Computed values

indium tungsten oxide (InWO4) (space group #14) was studied in r²SCAN+U, where its conventional cell volume equals 145.3 Å³, its number of atoms in the cell equals 12 and its volume per atom equals 12.11 Å³.

tantalum manganese nitride (Ta3Mn3N) (space group #109) was studied in r2SCAN meta-GGA, where its unit cell volume (Z = 8) equals 767.2 Å³.

intermetallic Ru3Pt (space group #187) was studied in r2SCAN meta-GGA, where its unit cell volume (Z = 1) equals 55.87 Å³.

Within r2SCAN meta-GGA, Mg3Co (space group P63cm) is found to have a volume of the conventional unit cell of 458.9 Å³ and a number of formula units Z of 6.

intermetallic SrAu2InSn (space group #44) was studied in HSE06 hybrid DFT, where its conventional cell volume (10 atoms) equals 252.7 Å³.

Within r2SCAN meta-GGA, yttrium manganese silicide (YMnSi) (space group #62) is found to have a unit-cell volume of 230.3 Å³ and a number of formula units Z of 4.

MnCoPdAu6 (space group Cm) was studied in HISS, where its cell volume (Z = 2) equals 299.6 Å³.

magnesium tin oxide (MgSn3O4) (space group #25) was studied in DFT-LDA, where its unit-cell volume equals 133.5 Å³ and its number of formula units Z equals 1.

V2BC (space group #38) was studied in N12, where its cell volume (8 atoms) equals 67.27 Å³.

Within DFT (PBEsol), lead lanthanum zirconium oxide (PbLa2ZrO6) (space group #155) is found to have a volume of the conventional unit cell (hexagonal axes, 30 atoms) of 511.1 Å³ and a volume per atom of 17.04 Å³.

barium tin oxide (BaSn3O4) (space group #190) was studied in r²SCANh, where its conventional cell volume (Z = 2) equals 310.6 Å³ and its volume per atom equals 19.41 Å³.

Within r²SCAN+rVV10, Ga2TeS (space group #160) is found to have a unit cell volume (hexagonal axes) of 311.5 Å³ and a number of formula units Z of 3.